According to r2SCAN meta-GGA, cubic Cu6TiGeS8 in F-43m has an energy above hull of 24 meV/atom, a cohesive energy of 4.05 eV/atom, a states at Fermi level of 0.90 per eV per atom, an unenhanced Sommerfeld coefficient of 34.1 mJ/(mol K²) and a density of 4.33 g/cm³.
At the r2SCAN meta-GGA level, Mg5Pd in Cmmm shows an energy above hull of 56 meV/atom, a cohesive energy of 2.34 eV/atom, a states at Fermi level of 0.28 per eV per atom, an unenhanced Sommerfeld coefficient of 3.96 mJ/(mol K²) and a density of 3.25 g/cm³.